Computed values

Formula, Symmetry, Functional, Remark, Result
zirconium(IV) chloride, P2/c, DFT-LDA, -, cell volume 246.2 Å³; number of formula units Z 2
Pd₃Co₂Si₁₀, I4/mmm, r²SCAN+rVV10, -, unit cell volume (30 atoms) 428.7 Å³; volume per atom 14.29 Å³
BiFePb₂O₆, Fm3̄m, GGA-PBEsol, doubtful, cell volume V 539.0 Å³; number of atoms in the cell 40
LaB7C, P-6m2, MACE-MPA-0 (machine-learned potential), -, cell volume V 123.5 Å³; number of atoms in the cell 9; volume per atom 13.72 Å³
gold, Fm3̄m, GGA-PBE, -, unit cell volume 71.72 Å³; number of atoms in the cell 4
PdLi₂Te, F4̄3m, r²SCAN+rVV10, -, volume of the unit cell (Z = 4) 263.4 Å³; volume per atom 16.46 Å³
BiCs₄SbCl₁₂, R3̄m, r²SCAN+rVV10, -, "unit-cell volume (hexagonal axes, Z = 3) 1682 Å³"
ReMoTe₄, Cm, rev-vdW-DF2, -, volume of the conventional unit cell (12 atoms) 309.1 Å³; volume per atom 25.76 Å³
NiRhGe2, Pmc21, r²SCAN, -, unit-cell volume 113.8 Å³; number of atoms in the cell 8
CuZrGe, P6₃/mmc, PET-OMat-S (machine-learned potential), -, unit-cell volume 100.1 Å³; number of formula units Z 2
Sn₃NbS₂Se₆, P3m1, HSE06+D3(BJ), -, volume of the unit cell 269.6 Å³; number of formula units Z 1
Nb₃TiC₃, R3m, HSE, -, volume of the unit cell (hexagonal axes) 253.6 Å³; number of formula units Z 3